Simulation summary

compound, space group, system, theory, computed electronic band gap [eV], experiment
Ta2Zr2In2AlGa, "P4mm, #99", (1+1) SL, HSE06, 0.0, -
BaZn2F6, C2/m, -, HSE06, 6.9, -
Zr2RuPdBi2, "I-42d, #122", -, HSE06, 1.0, -
ZnSbCl7, R3m, -, r2SCAN+rVV10, 0.3, -
Cs6RbNaPb8, "Pa-3, #205", -, HSE06, 1.3, -
Al3P2As, "I-4m2, #119", -, DD-RSH-CAM, 2.3, -
4H-ZnS, "P63mc, #186", "+1% [0001] uniaxial strain, lateral dimensions fixed", HSE06, 3.2, "unstrained ZnS (4H, P63mc): band gap = 3.85 eV"
AgCuAl, "P-3m1, #164", lattice parameters set to PtCuAl values, rVV10, 0.0, -
HfTi2Ir9, "P-3m1, #164", -, HSE06, 0.0, -
Hg4CdSe5, "P3m1, #156", -, HSE06, 0.1, -
TlBiSnBr6, "P42nm, #102", -, r2SCAN+rVV10, 2.0, -
CuNiRhO4, Imma, -, HSE06, 0.0, -
CH3Cl3Sn, Pnma, -, r2SCAN0, 6.4, -
SrGdCuTeSe2, Cmcm, -, HSE06, 1.6, -
Ba5Nb2.5Ta1.5O15, P-3m1, random alloy, HSE06, 4.2, -
Ga2BP3, "I-4m2, #119", lattice parameters set to Al2BP3 values, HSE06, 1.5, -
K2CrCl4, "I4/mmm, #139", -, r2SCAN+U+rVV10, 0.0, -
KNp6O18, P1, -, r2SCAN+U, 1.6, -
Zr8O2N3, "R-3m, #166", -, r²SCAN, 0.0, -
Bi4MnFe3O12, P1, -, r2SCAN+U, 1.5, -
V11Co, Immm, +1.2% uniaxial strain along [001], HISS, 0.0, -
K4IBrCl2F4, "Amm2, #38", biaxially strained by -4.5% in the (001) plane, ωB97X, 8.3, -
BAl2N3, "Cc, #9", biaxially strained by -2% in the (100) plane, rev-vdW-DF2, 2.9, -
NaSr3SbO6, "C2/c, #15", -, r²SCAN, 3.4, -